DFT results

MgHBr in Pbca
functional: HSE
theoretical least direct gap: 5.39 eV
theoretical band gap with spin-orbit coupling: 5.17 eV

MoCuRbBr6 in C2
functional: HSE
theoretical least direct gap: 1.49 eV

PaHBr6 in P-1
functional: r2SCAN+rVV10
theoretical least direct gap: 2.15 eV
theoretical band gap with spin-orbit coupling: 1.98 eV

TcRbH2Cl8 in P-1
functional: HSE
theoretical least direct gap: 0.77 eV

C15H14BrMnN2O3S in P-1
functional: r2SCAN+rVV10
theoretical least direct gap: 2.81 eV

K2Cu3Se4O12 in P-1
functional: HSE
theoretical least direct gap: 3.62 eV

VMn2Se3 in P21/m
functional: HSE
theoretical least direct gap: 1.26 eV

C7H8N6O2S in P-1
functional: r2SCAN+rVV10
theoretical least direct gap: 2.02 eV

Na3AlTe3 in P21/c
functional: HSE
theoretical least direct gap: 3.00 eV
theoretical band gap with spin-orbit coupling: 2.79 eV

Ru2Y5O12 in C2/m
functional: r²SCAN
theoretical least direct gap: 1.27 eV

Cs5PuO6 in C2/m
functional: HSE
theoretical least direct gap: 3.43 eV

RaLi2Se2 in I4/mmm
functional: HSE
theoretical least direct gap: 2.84 eV
theoretical band gap with spin-orbit coupling: 2.73 eV
theoretical least direct gap with spin-orbit coupling: 2.73 eV

GdSiO3(OH) in P21/c
functional: HSE
theoretical least direct gap: 6.83 eV

CaGeO3 in I41/a
functional: r2SCANh
theoretical least direct gap: 4.51 eV
density: 4.44 g/cm³
energy above competing phases: -9 meV/atom
lab value: density = 4.44 g/cm³ (garnet)

PuCeO4 in R-3m
functional: r2SCAN+U
theoretical least direct gap: 1.62 eV
theoretical band gap with spin-orbit coupling: 1.23 eV

Pd2In2O7 in Fd-3m
functional: HSE
theoretical least direct gap: 3.33 eV
theoretical band gap with spin-orbit coupling: 3.29 eV

ZrAu2Rb2Te4 in C222
functional: HSE
theoretical least direct gap: 1.98 eV
theoretical band gap with spin-orbit coupling: 1.79 eV
theoretical least direct gap with spin-orbit coupling: 1.97 eV

MnGa2Te3S in P1
functional: HSE
theoretical least direct gap: 2.36 eV
theoretical band gap with spin-orbit coupling: 1.96 eV

CuBr2 in C2/m
functional: HSE
theoretical least direct gap: 2.10 eV

Cs4ZnP2 in R-3m
functional: HSE
theoretical least direct gap: 1.94 eV
theoretical band gap with spin-orbit coupling: 1.60 eV

Bi2Pd4Zr3Sb2 in I-42m
functional: HSE
theoretical least direct gap: 1.32 eV
theoretical band gap with spin-orbit coupling: 0.77 eV
theoretical least direct gap with spin-orbit coupling: 1.14 eV

AuCa2P in R-3m
functional: r2SCAN+rVV10
theoretical least direct gap: 0.63 eV
theoretical band gap with spin-orbit coupling: 0.26 eV

TiLa4O4Se4 in C2/m
functional: r²SCAN
theoretical least direct gap: 0.85 eV

K3B6O10Cl in R3m, on the r2SCAN structure
functional: QSGW
theoretical least direct gap: 10.26 eV

orthorhombic Ta2ZnO6
functional: HSE
theoretical least direct gap: 4.78 eV
theoretical band gap with spin-orbit coupling: 4.67 eV
density: 8.50 g/cm³
energy above competing phases: -5 meV/atom
lab value: band gap = 4.36 eV

U2CsO4F5 in Cmcm
functional: r²SCAN
theoretical least direct gap: 2.80 eV
theoretical band gap with spin-orbit coupling: 2.19 eV

CuAsTe3 in Cmc21
functional: HSE
theoretical least direct gap: 0.52 eV
theoretical band gap with spin-orbit coupling: 0.07 eV
theoretical least direct gap with spin-orbit coupling: 0.32 eV

TaK3Po2Se2 in Fmm2
functional: HSE
theoretical least direct gap: 1.93 eV
theoretical band gap with spin-orbit coupling: 1.58 eV
theoretical least direct gap with spin-orbit coupling: 1.58 eV

Nb2CaSr3O9 in P21/c
functional: HSE
theoretical least direct gap: 4.75 eV
theoretical band gap with spin-orbit coupling: 4.72 eV

Al14Mg3O24 in Cm
functional: HSE
theoretical least direct gap: 6.59 eV
theoretical band gap with spin-orbit coupling: 6.44 eV

InVF6 in R-3
functional: r²SCAN
theoretical least direct gap: 1.19 eV

ReBrCl3 in C2/m
functional: HSE
theoretical least direct gap: 2.39 eV